Calculated properties

Formula  Space group  Functional  Result
NbTeSeI2  P1  r2SCAN+D4  unit cell volume (10 atoms) 326.6 Å³
TlBa2BiS4  P2/c  r2SCAN+rVV10  unit cell volume (16 atoms) 478.7 Å³; volume per atom 29.92 Å³
tetragonal Ba$_{2}$RuRhGe$_{2}$  P$\bar{4}$m2  PBEsol  unit cell volume (6 atoms) 152.9 Å³; volume per atom 25.49 Å³
monoclinic bismuth sulphide (Bi$_{2}$S$_{3}$)  C2/m  rev-vdW-DF2  unit cell volume (20 atoms) 508.4 Å³